LDA predicts that FeS in P63/mmc has a volume of the conventional unit cell of 46.05 Å³ and a number of formula units Z of 2.